First-principles data

LDA predicts that Pb4Sn2S3Se3 (No. 8) has a conventional cell volume of 616.7 Å³ and a number of atoms in the cell of 24. SevenNet-l3i5 (machine-learned potential) predicts that TaNb3Se8 (No. 10) has a conventional cell volume of 269.7 Å³, a number of formula units Z of 1 and a volume per atom of 22.48 Å³.